HSE06 run on bixbyite In2O3 (Ia-3), Hf on In's site next to Mo on In's site (remark: shallow levels aren't counted) finished: lowest stable charge state q_min = 2 e
HSE06 run on monoclinic ZrO₂ (P2₁/c), Si_Zr–Sr_Zr center (remark: a level of Si_Zr–Sr_Zr may be missing; shallow levels aren't counted) finished: lowest stable charge state q_min = -2 e
HSE06 run on rutile TiO₂, Mg_Ti–Va_O center (remark: sensitive to the host's soft mode; shallow levels aren't counted) finished: lowest stable charge state q_min = -1 e
HSE06 run on beta-Ga₂O₃, Sn_Ga–Va_Ga center (remark: Sn_Ga–v_Ga can rearrange into a lower defect; shallow levels aren't counted) finished: lowest stable charge state q_min = -2 e
HSE06 run on HfO2 (Pca21), Mg on Hf's site next to Si on Hf's site (remark: some electrons of Mg_Hf–Si_Hf(-4) may be the host's own; Mg_Hf–Si_Hf(-4) may not be converged; shallow levels aren't counted) finished: lowest stable charge state q_min = -4 e
HSE06 run on beta-Si₃N₄ (P6₃/m), C_Si–Ti_Si center (remark: some electrons of C_Si–Ti_Si(-4) may be the host's own; C_Si–Ti_Si(-4) may not be converged; shallow levels aren't counted) finished: lowest stable charge state q_min = -4 e